| crystal | symmetry | experiment | functional | remark | result |
|---|---|---|---|---|---|
| HfCu2Ba2Se5 | #12 | - | r2SCAN+rVV10 | - | dE_g/dP -38.2 meV/GPa; theoretical band gap volume deformation potential 2.03 eV; theoretical slope of the minimum direct gap vs. ln(V/V0) 1.46 eV; K 53.0 GPa |
| Cr2PO4I | #14 | - | r2SCAN+U | - | dE_g/dP -16.9 meV/GPa; theoretical band gap volume deformation potential 1.40 eV; theoretical slope of the minimum direct gap vs. ln(V/V0) 1.29 eV; volume scaling exponent of the magnetic moment 0.11; K 83.0 GPa |
| rocksalt LiCl | - | bulk modulus 31.5 GPa (NaCl type, mean cation polyhedral modulus, equals crystal's by symmetry) | DFT (r2SCAN) | - | dE_g/dP 180 meV/GPa; theoretical band gap volume deformation potential -6.28 eV; theoretical slope of the minimum direct gap vs. ln(V/V0) -6.28 eV; K 34.8 GPa |
| SnCrPdO6 | #102 | - | DFT (r2SCAN) | - | dE_g/dP 4.9 meV/GPa; theoretical band gap volume deformation potential -1.11 eV; theoretical slope of the minimum direct gap vs. ln(V/V0) -0.86 eV; volume scaling exponent of the magnetic moment 0.50; K 227 GPa |
| K2CdSbS4H | #2 | - | r2SCAN+rVV10 | - | dE_g/dP -69.2 meV/GPa; theoretical band gap volume deformation potential 1.57 eV; theoretical slope of the minimum direct gap vs. ln(V/V0) 1.51 eV; K 22.8 GPa |
| C3H5CuN4S | P21/c | - | r2SCAN+rVV10 | - | dE_g/dP -2.0 meV/GPa; theoretical band gap volume deformation potential 0.04 eV; theoretical slope of the minimum direct gap vs. ln(V/V0) 0.26 eV; K 18.9 GPa |
| BaCoPO4F | #19 | - | r2SCAN+U | - | dE_g/dP -5.7 meV/GPa; theoretical band gap volume deformation potential 0.44 eV; theoretical slope of the minimum direct gap vs. ln(V/V0) 0.29 eV; volume scaling exponent of the magnetic moment 0.03; K 76.1 GPa |
| Ba5Zn2B4O12F2 | #15 | - | DFT (r2SCAN) | - | dE_g/dP 83.6 meV/GPa; theoretical band gap volume deformation potential -5.66 eV; theoretical slope of the minimum direct gap vs. ln(V/V0) -5.74 eV; K 67.6 GPa |
| Fe2Zn3O7 | #36 | - | r2SCAN+U | - | dE_g/dP -0.8 meV/GPa; theoretical band gap volume deformation potential 0.14 eV; theoretical slope of the minimum direct gap vs. ln(V/V0) 0.02 eV; volume scaling exponent of the magnetic moment 0.33; K 171 GPa |
| V4MgO10 | #2 | - | r2SCAN+U | - | dE_g/dP -26.7 meV/GPa; theoretical band gap volume deformation potential 0.80 eV; theoretical slope of the minimum direct gap vs. ln(V/V0) 0.95 eV; volume scaling exponent of the magnetic moment 0.04; K 30.0 GPa |
| CdAg2GeTe4 | #121 | - | r2SCAN+rVV10 | - | dE_g/dP 42.6 meV/GPa; theoretical band gap volume deformation potential -1.98 eV; theoretical slope of the minimum direct gap vs. ln(V/V0) -1.98 eV; K 46.5 GPa |
| GaNiSm3S7 | #173 | - | DFT (r2SCAN) | 4f levels left out; 4f moments left out | dE_g/dP -24.8 meV/GPa; theoretical band gap volume deformation potential 1.62 eV; theoretical slope of the minimum direct gap vs. ln(V/V0) 1.03 eV; volume scaling exponent of the magnetic moment 0.10; K 65.4 GPa |